K2CdSiSe4 in I-4
functional: PET-OMat-S+D3(BJ) (machine-learned potential)
C11: 55.08 GPa
C12: 21.57 GPa
C13: 18.11 GPa
C33: 22.97 GPa
C44: 9.20 GPa

ZnCrO(PO4) in C2/c
functional: r2SCAN+U
electron density-of-states effective mass: 2.9 m_e
N_c at 300 K: 1.2e+20 cm^-3
energy difference from the first conduction band to the next with the same spin: 0.18 eV
m_h: 6.7 m_e
hole DOS effective mass: 13 m_e
VB effective density of states at 300 K: 1.2e+21 cm^-3

rhombohedral Sb2Te2Se(0001) covered by cubic CaF2(111)
functional: r2SCAN+rVV10
work of separation per unit area: 0.21 J m⁻²
shortest interatomic distance across the interface: 3.16 angstrom
interface dipole barrier: -0.15 eV

TlSb3F18 in P-3
functional: r2SCAN+rVV10
electron density-of-states effective mass: 1.1 m_e
N_c at 300 K: 2.9e+19 cm^-3
energy difference between the first and second conduction bands: 0.72 eV
hole DOS effective mass: 27 m_e
VB effective density of states at 300 K: 3.5e+21 cm^-3
energy separation ΔE to the next valence band: 0.00 eV